{"compound": "KCu2CrCl8", "space_group": "P-1", "method": "r2SCAN+U+rVV10", "formation energy relative to the convex hull [meV per atom]": 36, "theoretical density [g/cm3]": 2.89}
{"compound": "rhombohedral HgZr4S8", "space_group": "R-3m", "method": "r2SCAN+rVV10", "formation energy relative to the convex hull [meV per atom]": 71, "atomization energy per atom [eV atom⁻¹]": 5.38, "theoretical density [g/cm3]": 3.67, "spin-orbit-corrected formation energy per atom [eV atom⁻¹]": -1.581}
{"compound": "Y3TaO7", "space_group": "P1", "method": "r2SCAN", "formation energy relative to the convex hull [meV per atom]": 112, "atomization energy per atom [eV atom⁻¹]": 7.26, "theoretical density [g/cm3]": 6.22, "spin-orbit-corrected formation energy per atom [eV atom⁻¹]": -3.603}
{"compound": "monoclinic Na3Fe3(PO4)4", "space_group": "C2/c", "method": "r2SCAN+U", "formation energy relative to the convex hull [meV per atom]": 0.0, "theoretical density [g/cm3]": 3.08}
{"compound": "monoclinic ordered In0.5Ga0.5S", "space_group": "C2/c", "method": "r2SCAN+rVV10", "formation energy relative to the convex hull [meV per atom]": 78, "atomization energy per atom [eV atom⁻¹]": 3.62, "theoretical density [g/cm3]": 4.35}
{"compound": "monoclinic CaFe3Si4O12", "space_group": "C2", "method": "r2SCAN+U", "formation energy relative to the convex hull [meV per atom]": 7, "theoretical density [g/cm3]": 3.80}
{"compound": "rhombohedral CaBi2InO6", "space_group": "R3", "method": "r2SCAN", "formation energy relative to the convex hull [meV per atom]": 76, "atomization energy per atom [eV atom⁻¹]": 4.33, "theoretical density [g/cm3]": 7.51, "spin-orbit-corrected formation energy per atom [eV atom⁻¹]": -1.625}
{"compound": "cubic distrontium silicide", "space_group": "Fm-3m", "method": "r2SCAN", "formation energy relative to the convex hull [meV per atom]": 6, "atomization energy per atom [eV atom⁻¹]": 3.21, "theoretical density [g/cm3]": 3.04}
{"compound": "tetragonal GaCrIrO6", "space_group": "P42nm", "method": "r2SCAN+U", "formation energy relative to the convex hull [meV per atom]": 20, "theoretical density [g/cm3]": 7.49, "spin-orbit-corrected formation energy per atom [eV atom⁻¹]": -1.658}
{"compound": "Al8SiO14", "space_group": "Pmc21", "method": "r2SCAN", "formation energy relative to the convex hull [meV per atom]": 104, "atomization energy per atom [eV atom⁻¹]": 6.35, "theoretical density [g/cm3]": 2.99}
{"compound": "trigonal TmCrTeO6", "space_group": "P-31c", "method": "r2SCAN+U", "remark": "4f levels left out", "formation energy relative to the convex hull [meV per atom]": 0.0, "theoretical density [g/cm3]": 6.87, "non-4f contribution to the total magnetic moment [μB per formula unit]": 0.00, "spin-orbit-corrected formation energy per atom [eV atom⁻¹]": -2.424}
{"compound": "hexagonal CsYSeS", "space_group": "P63mc", "method": "r2SCAN+rVV10", "formation energy relative to the convex hull [meV per atom]": 4, "atomization energy per atom [eV atom⁻¹]": 4.83, "theoretical density [g/cm3]": 4.58}